DFT results

r²SCAN+rVV10 predicts that orthorhombic Ca2AlF7 [Pnma, no. 62] has a conventional cell volume (Z = 4) of 504.0 Å³. PBEsol predicts that orthorhombic Hf4Zr2GaBi2 [Amm2, no. 38] has a conventional cell volume of 389.3 Å³ and a number of atoms in the cell of 18. r2SCAN gives tetragonal Mn3PtAs [P-4m2, no. 115] a conventional cell volume of 98.46 Å³ and a number of atoms in the cell of 5. PBEsol gives hexagonal Fr2RbSb [P6_3/mmc, no. 194] a conventional cell volume of 419.8 Å³ and a number of formula units Z of 2. r2SCAN gives NbFeAl [Cmcm] a conventional cell volume of 349.4 Å³ and a number of atoms in the cell of 24. r²SCAN+U predicts that orthorhombic Mn2TiRuO6 [Ibca, no. 73] has a conventional cell volume (Z = 8) of 885.6 Å³. r²SCAN+rVV10 gives tetragonal CaSc2In4 [I4/mmm, no. 139] a conventional cell volume (Z = 2) of 342.5 Å³ and a volume per atom of 24.46 Å³. PBE gives ZrV4Ni5Sn5 [R3m] a conventional cell volume (hexagonal axes) of 780.3 Å³ and a number of atoms in the cell of 45. PBEsol gives LiTi2O4 spinel a conventional cell volume of 583.9 Å³ and a number of formula units Z of 8. MEAM (force field) predicts that orthorhombic Co2Pt7 [Fmmm, no. 69] has a conventional cell volume of 518.7 Å³ and a number of atoms in the cell of 36. r2SCAN predicts that orthorhombic AmPN3 [C222_1, no. 20] has a conventional cell volume (Z = 4) of 264.0 Å³. PBE+D3(BJ) gives monoclinic Hf5S6Se4 [Cm, no. 8] a conventional cell volume of 681.9 Å³ and a number of formula units Z of 2. AM05 predicts that orthorhombic TiTa5NiPt [Pmm2, no. 25] has a conventional cell volume (Z = 1) of 129.3 Å³. r2SCAN gives BaMgAu2Si2 [P-3m1] a conventional cell volume (6 atoms) of 130.0 Å³ and a volume per atom of 21.66 Å³. RPBE gives monoclinic PtPdF8 [C2, no. 5] a conventional cell volume of 274.7 Å³ and a number of atoms in the cell of 20. HSE06 gives tetragonal BaCd2As2 [I4/mmm, no. 139] a conventional cell volume of 266.1 Å³, a number of atoms in the cell of 10 and a volume per atom of 26.61 Å³. MS2 gives B1 GaP a conventional cell volume (Z = 4) of 134.5 Å³. r2SCAN gives tetragonal LaZnPO [P4/nmm, no. 129] a conventional cell volume of 145.1 Å³, a number of formula units Z of 2 and a volume per atom of 18.14 Å³. PET-MAD-S 1.6 (machine-learned potential) gives hexagonal YAu2Ga3 [P6/mmm, no. 191] a conventional cell volume (Z = 1) of 112.9 Å³. PBEsol predicts that Fr4AgBr3 [Cmmm] has a conventional cell volume (16 atoms) of 801.6 Å³. PET-MAD-S 1.6 (machine-learned potential) predicts that NbWMoSi6 [Fmm2] has a conventional cell volume of 492.2 Å³, a number of formula units Z of 4 and a volume per atom of 13.67 Å³. PET-OMAD-S (machine-learned potential) gives 2H-SiGe a conventional cell volume of 84.76 Å³, a number of formula units Z of 2 and a volume per atom of 21.19 Å³. PBE+D3(BJ) predicts that trigonal Sn3S5Se [P3m1, no. 156] has a conventional cell volume of 207.5 Å³, a number of atoms in the cell of 9 and a volume per atom of 23.05 Å³. GFN1-xTB (tight binding) predicts that SiC [P-6m2] has a conventional cell volume of 19.55 Å³ and a number of formula units Z of 1.